According to r2SCAN+rVV10, TlLa(CO3)2 in #15 has a V/N of 14.6 Å³/atom.